Calculated properties

With DFT (r2SCAN), we obtain for Bi₃Zn₃Zr₁₀ [P-62m, No. 189] a V_zz(Zn) of 3.33 ×10²¹ V/m², a η_Q(Zn) of 0.48, a Zn quadrupolar coupling constant C_Q (absolute value) of 9.82 MHz, a highest NQR transition frequency for Zn of 2.83 MHz, a V_zz(Bi) of 22.6 ×10²¹ V/m² and a η_Q(Bi) of 0.69.

With DFT (r2SCAN), we obtain for BiTi₂O [Cmmm, No. 65] an average surface energy of the equilibrium crystal shape of 0.42 J m⁻², an area fraction of the dominant facet family in the Wulff shape of 67 %, a flatness of the Wulff polyhedron of 4.16, an elongation of the Wulff shape of 1.07, a Wulff shape sphericity Ψ of 0.66 and an E_f of a 5 nm nanoparticle of -1.328 eV/atom.

With r²SCAN+rVV10 with HSE06 band edges, we obtain for Pm-3n Nb3Sn(100) on Fm-3m CdO(100) (remark: this method failed a lab check: a barrier's change between two metals on one substrate) an n-type SBH of -0.92 eV and a p-type SBH of 1.79 eV.

Calculations on body-centered cubic V ((111) in-plane biaxial strain of +2%) with DFT (PBEsol) yield a density of states within about 0.2 eV of the Fermi energy of 1.677 states/eV per atom, an average Fermi velocity of 4.136 10⁵ m/s, an energy relative to the unstrained structure of -0.458 meV/atom and a mean in-plane stress (negative in compression) of 0.274 GPa.